Simulation summary

Hf3Zr3As3P2N [Cm]
functional: r²SCAN
average distance from P to its 6 nearest neighbors: 2.554 angstrom
average distance from N to its 6 nearest neighbors: 2.390 angstrom